Simulation summary

marcasite FeS2 (4 GPa) was studied in r2SCAN, where its longest S bond length in the first coordination shell equals 2.230 Å and its volume change equals -2.383 %.